{"formula": "SnP2S6", "sg": "R3", "xc": "PBEsol, with HSE06's band energies", "remark": "not converged", "hole momentum relaxation time [fs]": 9, "hole mobility parallel to the c axis of a uniaxial crystal [cm²/(V s)]": 0.0, "hole mobility μh along the most favorable axis, calculated with full matrix elements [cm²/(V s)]": 20, "weighted hole mobility μ(m*_DOS/me)^(3/2) [cm²/(V s)]": 120, "μp in the basal plane of a uniaxial (tetragonal, trigonal or hexagonal) crystal [cm²/(V s)]": 20}